Calculations on Pb₂CuB₂O₆ in P2₁/c, No. 14 with DFT (r2SCAN) yield an elastic constant C46 of 2.9 GPa.